Mg2Pd8Pt3 in P-1
functional: r²SCAN
atomic volume: 15.1 Å3/atom

Fe6GaAl5 in No. 65, NSP calculation
functional: GGA-PBEsol
atomic volume: 11.5 Å3/atom